| compound | space group | functional | remark | result |
|---|---|---|---|---|
| KCsH$_{2}$ | R3m | PBEsol | - | cell volume (hexagonal axes) 308.5 Å³; number of formula units Z 3 |
| ZrHf$_{3}$P$_{4}$ | P3m1 | PBEsol | - | cell volume 142.0 Å³; number of atoms in the cell 8; volume per atom 17.75 Å³ |
| CoIrRu | P3m1 | PBEsol | - | cell volume (Z = 2) 76.46 Å³ |
| SrB2Se4 | Cccm | PET-OMAD-S+D3(BJ) (machine-learned potential) | - | cell volume (28 atoms) 581.7 Å³ |
| VCuF$_{6}$ | R$\bar{3}$ | PBEsol+U | - | cell volume (hexagonal axes, Z = 3) 292.2 Å³ |
| GaBiO$_{2}$S | P4mm | BEEF-vdW | - | cell volume (Z = 1) 84.50 Å³ |
| MoTa$_{3}$ | P4/mmm | EAM (force field) | - | cell volume (Z = 1) 69.21 Å³ |
| Li6SiWS8 | P-42m | PBEsol | - | cell volume (16 atoms) 423.6 Å³ |
| CuPdRhZr | Pmmm | vdW-DF3-opt1 | - | cell volume 59.56 Å³; number of formula units Z 1; volume per atom 14.89 Å³ |
| Hg$_{2}$Ag$_{3}$CuSi$_{2}$S$_{8}$ | P1 | r2SCAN | - | cell volume (Z = 1) 344.4 Å³; volume per atom 21.52 Å³ |
| Pt2Si | I4/mmm | r2SCAN | - | cell volume (6 atoms) 92.84 Å³ |
| rhombohedral potassium niobate | - | BLYP | - | cell volume (hexagonal axes, Z = 3) 207.8 Å³; volume per atom 13.86 Å³ |
| Fe$_{2}$CdRbBr$_{8}$ | C2/m | r2SCAN+U+rVV10 | - | cell volume (24 atoms) 784.3 Å³ |
| HfAgScSe$_{4}$ | Imma | SG4 | - | cell volume (28 atoms) 677.0 Å³; volume per atom 24.18 Å³ |
| CuAu-ordered AlGaAs$_{2}$ | - | r2SCAN+rVV10 | - | cell volume (4 atoms) 90.48 Å³; volume per atom 22.62 Å³ |
| germanium carbide | P6$_{3}$/mmc | LDA | - | cell volume 62.04 Å³; number of formula units Z 2 |
| Rb$_{2}$SiGeH$_{6}$ | Pm | HISS | - | cell volume (10 atoms) 187.3 Å³; volume per atom 18.73 Å³ |
| Sn$_{3}$Si | P$\bar{4}$m2 | LAK | - | cell volume 131.5 Å³; number of atoms in the cell 4 |
| Ba3AgNbS6 | R-3c | r2SCAN+rVV10 | - | cell volume (hexagonal axes) 1690 Å³; number of formula units Z 6 |
| Al$_{2}$Ba$_{3}$As$_{4}$ | C2/c | r2SCAN+rVV10 | - | cell volume 1071 Å³; number of atoms in the cell 36; volume per atom 29.75 Å³ |
| IrNaSe$_{2}$ | P$\bar{3}$m1 | r2SCAN | - | cell volume 82.08 Å³; number of atoms in the cell 4 |
| Pd$_{4}$Ca$_{4}$Ge$_{3}$ | C2/c | r2SCAN | - | cell volume (44 atoms) 902.4 Å³ |
| Nb$_{4}$TaZrN$_{6}$ | P$\bar{6}$m2 | PBEsol | - | cell volume (Z = 1) 127.5 Å³; volume per atom 10.63 Å³ |
| manganese titanate | R3c | rigid-ion Morse (force field) | not the ground state | cell volume (hexagonal axes) 322.6 Å³; number of formula units Z 6 |